Computed values

DFT (r2SCAN) gives manganese tetraboride (MnB4) in Pnnm an imaginary part of the interband dielectric function averaged over 800–2500 nm of 13.4, an average C_abs/V of a small sphere in water (λ = 700–1350 nm) of 4.1 μm² per μm³ and an average C_abs/V of a small sphere in water (λ = 400–700 nm) of 7.9 μm² per μm³.
PET-OMat-S (machine-learned potential) predicts that Zr3As in Pm-3n has a lowest zone-center optical phonon frequency (negative if imaginary) of 61.86 1/cm.
DFT (r2SCAN) gives Co8Rh in I4/mmm (remark: metallic, and in good metals electrons carry most of the heat) a Pugh's ductility index (B/G) of 2.05, a vl of 6.08 km s⁻¹, a vt of 3.31 km s⁻¹, an average elastic wave velocity vm of 3.69 km s⁻¹, a Debye temperature θD of 490 K and a lower limit of lattice thermal conductivity of 1.4 W m⁻¹ K⁻¹.
PBE0 gives a substitutional N impurity at the O site in α-quartz germanium(IV) oxide in P3_121 (remark: the host may rearrange around N_O(+2)) a charge-state transition level (2+/+) referenced to the VBM of 1.54 eV.
hybrid DFT (HSE06) gives a substitutional Mo impurity at the Sn site in a-SnO2 (mean over sites) (remark: this method missed its lab check; a learned potential made the glass; only 2 of 6 sites gave a value) a vertical trap level above the valence band edge for q = -1 → 0 of 2.42 eV and a vertical (Franck–Condon) -1 → 0 transition level below the CBM of -0.05 eV.
DFT (r2SCAN) predicts that Pt6Zn5Si in Immm has a density of states at the Fermi energy including spin-orbit interaction of 0.20 per eV per atom and a cohesive energy with SOC of 4.17 eV per atom.
DFT (r2SCAN) predicts that MgPd15In4 in P4/mmm has an ωp of 4.50 eV, a √⟨v_F²⟩ of 4.06 ×10⁵ m/s, a resistivity–mean free path product (ρλ) of 11.8 ×10⁻¹⁶ Ω m², a minimum unscreened plasma frequency of 3.81 eV, a largest principal plasma frequency of 4.81 eV and a resistivity × MFP along the best axis of 10.2 ×10⁻¹⁶ Ω m².
r2SCAN with HSE06 band edges gives a S monovacancy in YAg2GaS4 in P1 (site 1a at 0.35 0.31 0.65) (remark: further charges may be stable) a charge-state transition level (2+/0) referenced to the VBM of 1.04 eV and a charge-state transition level (2+/0) under the CBM of 0.72 eV.
DFT (r2SCAN) gives Sc3BiAs2 in P-3m1 a theoretical density of 6.07 g/cm³, a signed distance to the hull of all other phases (positive above) of 22 meV per atom, a cohesive energy (E_coh) of 4.67 eV per atom and an electronic density of states at the Fermi level N(EF) of 0.27 per eV per atom.
Experiment gives Ge2Sb2Te5 (P-3m1) a bulk modulus of 44 GPa (trigonal, 298 K, Birch-Murnaghan fit, K' fixed at 4, high-pressure X-ray diffraction). r2SCAN+rVV10 predicts that hexagonal Ge2Sb2Te5 in P-3m1 has a bulk elastic modulus of 33 GPa.
DFT-PBEsol predicts that Rb2MoO2S2(001) surface in C2/c (4.2 Å film) has a surface energy σ of 0.14 J/m^2.
r2SCAN+SOC predicts that F substituting for C (next to 2 Ta and 4 Ti) in TaTi4C5 in I4/m (1 in 15) (remark: doubtful: it includes the strain energy of another functional's geometry) has an energy of substitution of -2.65 eV.
r2SCAN+rVV10 predicts that a (111) slab of caesium potassium antimonide (CsK2Sb) in Fm-3m has a surface energy σ of 0.30 J/m^2.
DFT (r2SCAN) gives ZrV4W in F-43m a saturation magnetic polarisation Js of 0.059 T and a spin polarization at the Fermi level of -20 %.
r2SCAN+rVV10 predicts that KTmCl4 in C2/c (remark: 4f levels left out) has an energy above the ground-state hull of 47 meV per atom and a theoretical density of 3.07 g/cm³.
r2SCAN+rVV10 gives half-Heusler LuPtSb a bulk elastic modulus of 120 GPa.